Computed values

Within MACE-MPA-0 (machine-learned potential), Sn2Ge2Te3Se [Cm] is found to have a volume of the conventional unit cell of 474.8 Å³ and a number of formula units Z of 2.